Simulation summary

Formula	Symmetry	Theory	Result
Tl₃PS₄	Pnma	r2SCAN+rVV10	rms vibrational amplitude of S in the a direction at 298 K 0.146 angstrom; √⟨u_b²⟩ of S at 298 K 0.176 angstrom; rms displacement of S along c at 298 K 0.154 angstrom
Nb₂PS₁₀	P2₁2₁2	r2SCAN+rVV10	rms vibrational amplitude of S in the a direction at 298 K 0.113 angstrom; √⟨u_b²⟩ of S at 298 K 0.135 angstrom; rms displacement of S along c at 298 K 0.145 angstrom
K₂LaCl₅	Pnma	r2SCAN+rVV10	rms vibrational amplitude of Cl in the a direction at 298 K 0.152 angstrom; √⟨u_b²⟩ of Cl at 298 K 0.137 angstrom; rms displacement of Cl along c at 298 K 0.138 angstrom
NbIrS₄	Pmn2₁	r2SCAN+rVV10	rms vibrational amplitude of S in the a direction at 298 K 0.073 angstrom; √⟨u_b²⟩ of S at 298 K 0.082 angstrom; rms displacement of S along c at 298 K 0.087 angstrom
paracelsian (BaAl₂Si₂O₈)	-	DFT-r2SCAN	rms vibrational amplitude of Si in the a direction at 298 K 0.073 angstrom; √⟨u_b²⟩ of Si at 298 K 0.070 angstrom; rms displacement of Si along c at 298 K 0.075 angstrom; rms vibrational amplitude of O in the a direction at 298 K 0.098 angstrom; √⟨u_b²⟩ of O at 298 K 0.097 angstrom; rms displacement of O along c at 298 K 0.099 angstrom
LaLuO₃	R-3	DFT-r2SCAN	rms displacement of La along c at 298 K 0.084 angstrom; square root of the mean-square displacement (MSD) of La along an axis normal to c at 298 K 0.081 angstrom; rms displacement of Lu along c at 298 K 0.076 angstrom; square root of the mean-square displacement (MSD) of Lu along an axis normal to c at 298 K 0.066 angstrom; rms displacement of O along c at 298 K 0.097 angstrom; square root of the mean-square displacement (MSD) of O along an axis normal to c at 298 K 0.089 angstrom
Cr₂UO₆	P-31m	r2SCAN+U	rms displacement of Cr along c at 298 K 0.058 angstrom; square root of the mean-square displacement (MSD) of Cr along an axis normal to c at 298 K 0.055 angstrom; rms displacement of U along c at 298 K 0.044 angstrom; square root of the mean-square displacement (MSD) of U along an axis normal to c at 298 K 0.050 angstrom; rms displacement of O along c at 298 K 0.075 angstrom; square root of the mean-square displacement (MSD) of O along an axis normal to c at 298 K 0.072 angstrom
Fe₃Co₄Ge₂	P-3m1	DFT-r2SCAN	rms displacement of Fe along c at 298 K 0.063 angstrom; square root of the mean-square displacement (MSD) of Fe along an axis normal to c at 298 K 0.064 angstrom; rms displacement of Co along c at 298 K 0.065 angstrom; square root of the mean-square displacement (MSD) of Co along an axis normal to c at 298 K 0.065 angstrom; rms displacement of Ge along c at 298 K 0.066 angstrom; square root of the mean-square displacement (MSD) of Ge along an axis normal to c at 298 K 0.065 angstrom
MnIn2SnO6	R3	r2SCAN+U	rms displacement of Mn along c at 298 K 0.085 angstrom; square root of the mean-square displacement (MSD) of Mn along an axis normal to c at 298 K 0.074 angstrom; rms displacement of In along c at 298 K 0.070 angstrom; square root of the mean-square displacement (MSD) of In along an axis normal to c at 298 K 0.063 angstrom; rms displacement of Sn along c at 298 K 0.064 angstrom; square root of the mean-square displacement (MSD) of Sn along an axis normal to c at 298 K 0.058 angstrom
NdPS	Pnma	DFT-r2SCAN	rms vibrational amplitude of Nd in the a direction at 298 K 0.072 angstrom; √⟨u_b²⟩ of Nd at 298 K 0.070 angstrom; rms displacement of Nd along c at 298 K 0.083 angstrom; rms vibrational amplitude of P in the a direction at 298 K 0.086 angstrom; √⟨u_b²⟩ of P at 298 K 0.084 angstrom; rms displacement of P along c at 298 K 0.085 angstrom
FeRuP₄	P2/m	DFT-r2SCAN	rms vibrational amplitude of P in the a direction at 298 K 0.053 angstrom; √⟨u_b²⟩ of P at 298 K 0.062 angstrom; rms displacement of P along c at 298 K 0.055 angstrom
NaMnAs	P4/nmm	DFT-r2SCAN	rms displacement of Na along c at 298 K 0.122 angstrom; square root of the mean-square displacement (MSD) of Na along an axis normal to c at 298 K 0.142 angstrom; rms displacement of Mn along c at 298 K 0.102 angstrom; square root of the mean-square displacement (MSD) of Mn along an axis normal to c at 298 K 0.091 angstrom; rms displacement of As along c at 298 K 0.095 angstrom; square root of the mean-square displacement (MSD) of As along an axis normal to c at 298 K 0.092 angstrom
Sr7Zr(BO3)6	R-3	DFT-r2SCAN	rms displacement of O along c at 298 K 0.104 angstrom; square root of the mean-square displacement (MSD) of O along an axis normal to c at 298 K 0.112 angstrom
CuP₂O₆	C2/c	DFT-r2SCAN	rms vibrational amplitude of O in the a direction at 298 K 0.127 angstrom; √⟨u_b²⟩ of O at 298 K 0.114 angstrom; rms displacement of O along c at 298 K 0.106 angstrom
Cs2NbF6	P-3m1	DFT-r2SCAN	rms displacement of Cs along c at 298 K 0.145 angstrom; square root of the mean-square displacement (MSD) of Cs along an axis normal to c at 298 K 0.142 angstrom; rms displacement of Nb along c at 298 K 0.127 angstrom; square root of the mean-square displacement (MSD) of Nb along an axis normal to c at 298 K 0.115 angstrom; rms displacement of F along c at 298 K 0.168 angstrom; square root of the mean-square displacement (MSD) of F along an axis normal to c at 298 K 0.172 angstrom
C4H4BrCsN2O3	P21/c	r2SCAN+rVV10	rms vibrational amplitude of Cs in the a direction at 298 K 0.149 angstrom; √⟨u_b²⟩ of Cs at 298 K 0.143 angstrom; rms displacement of Cs along c at 298 K 0.155 angstrom; rms vibrational amplitude of C in the a direction at 298 K 0.138 angstrom; √⟨u_b²⟩ of C at 298 K 0.146 angstrom; rms displacement of C along c at 298 K 0.150 angstrom